DFT results

| Crystal | Space group | Theory | Conventional cell volume [Å³] | Number of formula units Z |
|---|---|---|---|---|
| In₄AlPAs₄ | Imm2, #44 | DFT-PBEsol | 529.1 | 2 |